r2SCAN run on BaMgGa4 (space group P6/mmm) finished: magnitude of e²qQ/h at the Mg site = 0.782 MHz, highest ν_NQR(Mg) = 0.235 MHz, main component V_zz of the EFG tensor at Ga = 3.28 ×10²¹ V/m², (V_xx − V_yy)/V_zz at the Ga site = 0.00, magnitude of e²qQ/h at the Ga site = 13.6 MHz, highest ν_NQR(Ga) = 6.78 MHz
r2SCAN run on Ag2TeO4 (space group Fddd) finished: magnitude of e²qQ/h at the O site = 8.89 MHz, highest ν_NQR(O) = 2.64 MHz
r²SCAN+rVV10 run on K5CoO2S (space group P4/mmm) finished: magnitude of e²qQ/h at the O site = 0.574 MHz, highest ν_NQR(O) = 0.172 MHz, main component V_zz of the EFG tensor at S = -0.70 ×10²¹ V/m², (V_xx − V_yy)/V_zz at the S site = 0.00, magnitude of e²qQ/h at the S site = 1.17 MHz, highest ν_NQR(S) = 0.583 MHz
r2SCAN run on calcite-type AlBO3 (space group R-3c) finished: magnitude of e²qQ/h at the B site = 2.91 MHz, highest ν_NQR(B) = 1.45 MHz, main component V_zz of the EFG tensor at O = -8.33 ×10²¹ V/m², (V_xx − V_yy)/V_zz at the O site = 0.43, magnitude of e²qQ/h at the O site = 5.16 MHz, highest ν_NQR(O) = 1.50 MHz
r2SCAN run on RbSr2NpO6 (space group P21/c) finished: magnitude of e²qQ/h at the Sr site = 44.8 MHz, highest ν_NQR(Sr) = 6.87 MHz, main component V_zz of the EFG tensor at Np = 26.1 ×10²¹ V/m², (V_xx − V_yy)/V_zz at the Np site = 0.85
r2SCAN run on SrMg2Ga6 (space group Immm) finished: magnitude of e²qQ/h at the Mg site = 4.09 MHz, highest ν_NQR(Mg) = 1.22 MHz
r²SCAN+rVV10 run on C7H7NO (space group P21/c) finished: magnitude of e²qQ/h at the N site = 1.90 MHz, highest ν_NQR(N) = 1.57 MHz
r2SCAN run on Hf3NiBe2Al3 (space group P-62m) finished: magnitude of e²qQ/h at the Ni site = 7.98 MHz, highest ν_NQR(Ni) = 3.99 MHz, main component V_zz of the EFG tensor at Be = -0.26 ×10²¹ V/m², (V_xx − V_yy)/V_zz at the Be site = 0.00, magnitude of e²qQ/h at the Be site = 0.332 MHz, highest ν_NQR(Be) = 0.166 MHz
r²SCAN+rVV10 run on C8H24Cl2N2Si4 (space group P21/c) finished: magnitude of e²qQ/h at the Cl site = 31.9 MHz, highest ν_NQR(Cl) = 15.9 MHz
r2SCAN run on Cs3RbZn2Sn2 (space group Pm) finished: magnitude of e²qQ/h at the Zn site = 38.4 MHz, highest ν_NQR(Zn) = 11.3 MHz
r²SCAN+rVV10 run on BaLaAuSe3 (space group Cmcm) finished: magnitude of e²qQ/h at the La site = 16.5 MHz, highest ν_NQR(La) = 3.50 MHz
r2SCAN run on BaIrZn2Al (space group P4/mmm) finished: magnitude of e²qQ/h at the Zn site = 48.8 MHz, highest ν_NQR(Zn) = 14.6 MHz, main component V_zz of the EFG tensor at Al = -8.01 ×10²¹ V/m², (V_xx − V_yy)/V_zz at the Al site = 0.00, magnitude of e²qQ/h at the Al site = 28.4 MHz, highest ν_NQR(Al) = 8.52 MHz
r2SCAN run on ZrAuGaSn (space group Pmmm) finished: magnitude of e²qQ/h at the Ga site = 41.5 MHz, highest ν_NQR(Ga) = 21.0 MHz, main component V_zz of the EFG tensor at Sn = 20.1 ×10²¹ V/m², (V_xx − V_yy)/V_zz at the Sn site = 0.08
r2SCAN run on ordered Mg0.5Zn0.5F2 (space group Pnc2) finished: magnitude of e²qQ/h at the Zn site = 3.96 MHz, highest ν_NQR(Zn) = 1.17 MHz
r²SCAN+U run on BaMnF4 (barium manganese fluoride) (space group I4/mcm) finished: magnitude of e²qQ/h at the Mn site = 109 MHz, highest ν_NQR(Mn) = 32.4 MHz, main component V_zz of the EFG tensor at F = 3.80 ×10²¹ V/m², (V_xx − V_yy)/V_zz at the F site = 0.04
r²SCAN+rVV10 run on Ba2SbI (space group R-3m) finished: magnitude of e²qQ/h at the Sb site = 64.0 MHz, highest ν_NQR(Sb) = 19.2 MHz, main component V_zz of the EFG tensor at I = -4.30 ×10²¹ V/m², (V_xx − V_yy)/V_zz at the I site = 0.00, magnitude of e²qQ/h at the I site = 71.5 MHz, highest ν_NQR(I) = 21.4 MHz
r2SCAN run on PdPtZn (space group Cmcm) finished: magnitude of e²qQ/h at the Zn site = 4.74 MHz, highest ν_NQR(Zn) = 1.42 MHz
r2SCAN run on Li4Ga3Si3O12Br (space group P-43n) finished: magnitude of e²qQ/h at the Ga site = 3.74 MHz, highest ν_NQR(Ga) = 1.87 MHz, main component V_zz of the EFG tensor at Si = 0.57 ×10²¹ V/m², (V_xx − V_yy)/V_zz at the Si site = 0.00, main component V_zz of the EFG tensor at O = 6.82 ×10²¹ V/m², (V_xx − V_yy)/V_zz at the O site = 0.89
r2SCAN run on YAcCu2Ge2 (space group P-3m1) finished: magnitude of e²qQ/h at the Cu site = 39.8 MHz, highest ν_NQR(Cu) = 19.9 MHz, main component V_zz of the EFG tensor at Ge = -0.44 ×10²¹ V/m², (V_xx − V_yy)/V_zz at the Ge site = 0.00, magnitude of e²qQ/h at the Ge site = 2.08 MHz, highest ν_NQR(Ge) = 0.346 MHz
r2SCAN run on V5MoAl2 (space group P-4m2) finished: magnitude of e²qQ/h at the Al site = 0.297 MHz, highest ν_NQR(Al) = 0.086 MHz
r²SCAN+rVV10 run on C14H15Br2NO (space group P-1) finished: magnitude of e²qQ/h at the N site = 4.21 MHz, highest ν_NQR(N) = 3.30 MHz
r²SCAN+U run on Cs2Co3ScF12 (space group P-1) finished: magnitude of e²qQ/h at the Sc site = 10.2 MHz, highest ν_NQR(Sc) = 2.15 MHz
r2SCAN run on LaNiRhSbAs (space group P4/nmm) finished: magnitude of e²qQ/h at the Ni site = 0.802 MHz, highest ν_NQR(Ni) = 0.401 MHz, main component V_zz of the EFG tensor at Rh = -4.24 ×10²¹ V/m², (V_xx − V_yy)/V_zz at the Rh site = 0.00, main component V_zz of the EFG tensor at Sb = -0.38 ×10²¹ V/m², (V_xx − V_yy)/V_zz at the Sb site = 0.00
r2SCAN run on ScMgNiRh (space group P4mm) finished: magnitude of e²qQ/h at the Mg site = 1.09 MHz, highest ν_NQR(Mg) = 0.326 MHz, main component V_zz of the EFG tensor at Ni = -1.70 ×10²¹ V/m², (V_xx − V_yy)/V_zz at the Ni site = 0.00, magnitude of e²qQ/h at the Ni site = 6.67 MHz, highest ν_NQR(Ni) = 3.33 MHz